First-principles data

Calculations on hexagonal Ta$_{12}$Al$_3$C$_8$ in No. 193 with r2SCAN yield a net moment per formula unit of 0.00 μB.
Calculations on Gd4Te7 in P-4m2 with r2SCAN (remark: the magnetic order is undecided) yield a total magnetic moment of 28.06 μB per formula unit.
With r2SCAN+U, we obtain for monoclinic cuprous ferrite (CuFeO$_2$) in No. 7 a total magnetic moment per formula unit of 0.00 μB.
With r2SCAN+rVV10, we obtain for Sm5Bi6 in P4/nmm (remark: 4f moments left out) a total magnetic moment per formula unit of 0.00 μB.
With PBEsol, we obtain for NdFeO3 in Pnma (remark: in its own antiferromagnetic order; 4f moments left out) a total spin moment of 0.00 μB/formula unit.
With r2SCAN, we obtain for monoclinic FeNiB in No. 8 (remark: another spin order may be lower) a total spin moment of 2.64 μB/formula unit.
With r2SCAN, we obtain for orthorhombic V$_4$B$_5$C in No. 63 a magnetic moment of 0.00 μB/formula unit.
With r2SCAN, we obtain for LaHg2 in P6/mmm a magnetic moment per formula unit of 0.22 μB.
With PBEsol, we obtain for L12 Fe$_3$Pt a total magnetic moment of 8.13 μB per formula unit.
Calculations on tetragonal VMnPd$_6$ in No. 123 with PBEsol (remark: other calculations of this phase find no net moment) yield a total magnetic moment of 4.72 μB/formula unit.
Calculations on hexagonal YRu$_3$SnSi in No. 187 with PBE+SOC yield a magnetic moment of 0.45 μB/formula unit.
Calculations on orthorhombic aluminum oxyfluoride (AlOF) in No. 62 with r2SCAN+rVV10 yield a magnetic moment of 0.00 μB per formula unit.
With vdW-DF3-opt2, we obtain for K4Bi2O in I4/mmm a total spin moment of 0.00 μB per formula unit.
With r2SCAN, we obtain for tetragonal Zn$_2$TeS in No. 122 a total spin moment of 0.00 μB per formula unit.
With PBEsol, we obtain for orthorhombic Ti$_7$In$_2$B$_{12}$ in No. 42 a net moment of 0.00 μB/formula unit.
Calculations on Pt2ScTe4I in P3m1 with r2SCAN+rVV10 yield a magnetic moment of 0.00 μB/formula unit.
With r2SCAN, we obtain for hexagonal MoNiP in No. 189 a total magnetic moment per formula unit of 0.00 μ_B.
With r2SCAN+U, we obtain for rhombohedral TlIn$_2$PuI$_6$ in No. 146 a total magnetic moment of 5.0 μB per formula unit.
With r2SCAN+rVV10, we obtain for trigonal La$_2$CBr$_2$ in No. 164 a total spin moment of 0.00 μB/formula unit.
With LAK, we obtain for monoclinic LiMnSeTe in No. 8 a total spin moment of 0.00 μB per formula unit.
With SCAN+rVV10, we obtain for orthorhombic WVO$_4$ in No. 44 (remark: another spin order may be lower) a total magnetic moment of 2.25 μB per formula unit.
With PBE, we obtain for TiBiSc2O6 in R3 (remark: another spin order may be lower) a magnetic moment of 0.99 μB/formula unit.
With r2SCAN+U, we obtain for triclinic CaNpO$_2$(SeO$_3$)$_2$ in No. 2 a magnetic moment per formula unit of 0.00 μB.
With HSE06, we obtain for rhombohedral TiAl$_8$C$_7$ in No. 166 a magnetic moment of 0.00 μB per formula unit.
Calculations on rhombohedral Zr$_2$VGa$_3$ in No. 166 with PBEsol+SOC yield a total magnetic moment of 0.48 μB per formula unit.
With N12, we obtain for orthorhombic KVHFCl$_2$ in No. 47 (remark: another spin order may be lower) a magnetic moment of 2.00 μB per formula unit.
Calculations on orthorhombic ZrRuP$_2$ in No. 63 with r2SCAN+rVV10 yield a total magnetic moment per formula unit of 0.00 μB.
With r2SCAN, we obtain for tetragonal Mn$_6$RhPt in No. 123 a magnetic moment of 7.13 μB/formula unit.
Calculations on monoclinic SnGe$_5$As$_4$ in No. 12 with r2SCAN yield a magnetic moment of 0.00 μB per formula unit.
With PBE, we obtain for tetragonal Mg$_4$MnO$_5$ in No. 139 (remark: another spin order may be lower) a magnetic moment of 4.85 μB/formula unit.
Calculations on trigonal Hg$_2$Mn$_4$Se$_5$Te in No. 156 with PBEsol (remark: another spin order may be lower) yield a total spin moment per formula unit of 19.87 μB.
With r2SCAN, we obtain for tetragonal Li$_2$PdF$_6$ in No. 136 a magnetic moment per formula unit of 0.00 μB.